DFT results

## rhombohedral KAcCl₄ (R3̄m)
HSE06 results
ΔE vs. P4/mmm order: 19.30 meV atom⁻¹